* AlGa4NSb4 (R3m): HSE06 hybrid DFT unit cell volume (hexagonal axes, Z = 3) 752.1 Å³, volume per atom 25.07 Å³
* NbNi5 (No. 216): r2SCAN meta-GGA unit cell volume 278.6 Å³, number of atoms in the cell 24
* INiO6Sc (No. 163): r2SCAN meta-GGA unit cell volume (Z = 2) 203.2 Å³
* BaSnSi3O9 (P-6c2): r2SCAN meta-GGA unit cell volume (Z = 2) 390.6 Å³
* Er2Ni2In (P4/mbm): r2SCAN meta-GGA unit-cell volume 190.7 Å³, number of atoms in the cell 10
* Mg2O6TeTi (No. 148): r2SCAN+rVV10 unit cell volume (hexagonal axes) 1483 Å³, number of formula units Z 12
* polar orthorhombic hafnia (No. 29): GGA-PBEsol cell volume V (12 atoms) 132.2 Å³
* Ba2CaFeSe6 (C2/m): GGA-PBEsol unit cell volume 543.8 Å³, number of formula units Z 2
* N2TeZr2 (No. 11): r2SCAN+D4 cell volume V 182.9 Å³, number of formula units Z 2
* CrInO4 (No. 164): PET-OMat-S (machine-learned potential) unit cell volume 207.2 Å³, number of formula units Z 2
* Mn (manganese) (No. 225): GGA-PBEsol (remark: doubtful) conventional cell volume (4 atoms) 41.70 Å³, volume per atom 10.42 Å³
* BiAuSnTe3 (P21/m): r2SCAN+rVV10 volume of the conventional unit cell 369.4 Å³, number of atoms in the cell 12